Simulation summary

When the N(O)–Li(i) pair in m-HfO2 is calculated with hybrid DFT (HSE06) (remark: N_O–Li_i(+6) may not be converged; the host may rearrange around N_O(+6); N_O(+6) may not be converged), the binding energy (positive = bound) for Fermi level at the host's own trapped hole's level is -0.43 eV.